formula; symmetry; functional; result
cubic perovskite cesium cadmium bromide; -; SCAN; "volume of the unit cell 168.7 Å³; number of formula units Z 1"
TiTa3C; Pm; DFT (PBEsol); "cell volume 297.8 Å³; number of formula units Z 4; volume per atom 14.89 Å³"